First-principles data

Br₂GaI (No. 2)
functional: r²SCAN+D3(BJ)
cell volume per atom: 36 A^3/atom

ordered Ge₀.₅Si₀.₅C (No. 160), uniaxial [0001] strain of -0.5%
functional: PBEsol
cell volume per atom: 12 A^3/atom

N₅Nb₄Ti (No. 12), at p = 6 GPa
functional: r2SCAN
cell volume per atom: 10 A^3/atom

PdSiZr (No. 62)
functional: r2SCAN
cell volume per atom: 16 A^3/atom

As₂Cl₆O₂ (No. 14)
functional: r²SCAN+rVV10
cell volume per atom: 23 A^3/atom

LaMgRh₄ (No. 216)
functional: PBEsol
cell volume per atom: 17 A^3/atom

Pb5Zr2Ti3O15 (Pmm2)
functional: r²SCANh
cell volume per atom: 14 A^3/atom

ordered Ba₀.₅Sr₀.₅Mg₂Ag₃ (No. 191), biaxially strained by +3% in the (101̄0) plane
functional: PET-OMAD-S (machine-learned potential)
cell volume per atom: 23 A^3/atom